Crystal & Symmetry & Functional & Remark & Result \\
\hline
BaSr3CaO5 & Cm & DFT (r2SCAN) & - & cell volume (20 atoms) 346.0 Å³; volume per atom 17.30 Å³ \\
Gd2ReC2 & Pnma & DFT (r2SCAN) & - & cell volume 341.6 Å³; number of formula units Z 4; volume per atom 17.08 Å³ \\
Ta2AlC MAX phase & P63/mmc & SCAN & - & cell volume 112.5 Å³; number of atoms in the cell 8 \\
PrPdCd & P-62m & DFT (r2SCAN) & - & cell volume 209.4 Å³; number of formula units Z 3; volume per atom 23.27 Å³ \\
TaNiIr & Cmcm & DFT (r2SCAN) & - & cell volume (12 atoms) 176.4 Å³ \\
MgNi2 & Fd-3m & WC & - & cell volume 306.9 Å³; number of formula units Z 8 \\
TiVGe2 & R-3m & DFT-PBE & - & cell volume (hexagonal axes, Z = 3) 199.5 Å³; volume per atom 16.63 Å³ \\
C15H7Cl2N4O2 & P2_1/c & HSE06+D3(BJ) & doubtful: the cell isn't fully relaxed & cell volume 1378 Å³; number of formula units Z 4 \\
ordered Ga0.8Al0.2As & I-4m2 & MACE-MPA-0+D3(BJ) (machine-learned potential) & - & cell volume (20 atoms) 456.7 Å³ \\
NiVTe2 & Pmna & DFT (LDA) & - & cell volume (16 atoms) 319.4 Å³ \\
orthorhombic zinc silicon nitride & Pna2_1 & PBE+D3 & - & cell volume 166.6 Å³; number of atoms in the cell 16 \\
InGa2AlSb4 & I-42m & r2SCAN+SOC & - & cell volume 487.8 Å³; number of formula units Z 2; volume per atom 30.49 Å³ \\
SbO(AsO4) & C2/c & DFT (r2SCAN) & - & cell volume (28 atoms) 375.8 Å³ \\
FeMoO4 (iron(II) molybdate) & P2/c & r2SCAN+U & - & cell volume 133.8 Å³; number of formula units Z 2 \\
NaPo6Te2 & R-3 & DFT (r2SCAN) & - & cell volume (hexagonal axes, Z = 3) 959.0 Å³ \\
ScB2N3 & C2/m & rVV10 & - & cell volume (24 atoms) 219.5 Å³; volume per atom 9.146 Å³ \\
BTe & P-3m1 & r2SCAN+rVV10 & - & cell volume 84.72 Å³; number of formula units Z 2; volume per atom 21.18 Å³ \\
AgSnCrSe3 & Cmcm & DFT (r2SCAN) & - & cell volume (24 atoms) 567.7 Å³; volume per atom 23.65 Å³ \\
CdZn4SeTe4 & R3m & PET-OMAD-S+D3(BJ) (machine-learned potential) & - & cell volume (hexagonal axes) 809.9 Å³; number of formula units Z 3; volume per atom 27.00 Å³ \\
rock-salt SbAl & - & DFT (LDA) & - & cell volume 181.0 Å³; number of atoms in the cell 8 \\
CsNa2Gd2(BO3)(PO4)2 & Cmcm & DFT (r2SCAN) & - & cell volume 1139 Å³; number of atoms in the cell 76 \\
Sc2GeSe & Pmmn & DFT (r2SCAN) & - & cell volume (Z = 2) 167.4 Å³ \\
Yb3GdCu8 & P-4m2 & DFT-PBEsol & - & cell volume (Z = 1) 188.4 Å³ \\
WC-type tungsten mononitride & - & DFT-PBEsol & - & cell volume 20.09 Å³; number of formula units Z 1; volume per atom 10.04 Å³ \\
Ni2PdSn4 & C2/m & DFT (r2SCAN) & - & cell volume 267.0 Å³; number of formula units Z 2; volume per atom 19.07 Å³ \\
Ag6Al & C2/m & r2SCAN+D3(BJ)-ATM & - & cell volume (14 atoms) 234.0 Å³ \\
C6H4N2O4 & P2_1/c & DFT (LDA) & - & cell volume (Z = 2) 302.6 Å³; volume per atom 9.457 Å³ \\
rhombohedral vanadium sesquioxide & - & CHGNet 0.3.0 (machine-learned potential) & doubtful: it relaxed to a cell whose proportions differ from the given one's by over 8% & cell volume (hexagonal axes) 322.6 Å³; number of formula units Z 6 \\
In2GaN3 & P3m1 & GFN1-xTB (tight binding) & - & cell volume 94.11 Å³; number of atoms in the cell 6; volume per atom 15.68 Å³ \\
Cd3In3P3Se2S & Cm & HISS & - & cell volume 627.9 Å³; number of atoms in the cell 24 \\
Li3Fe4S7 & R3 & DFT (r2SCAN) & - & cell volume (hexagonal axes, Z = 3) 823.2 Å³ \\
Ba2RhPt2 & Cmce & DFT (r2SCAN) & - & cell volume 499.6 Å³; number of formula units Z 4 \\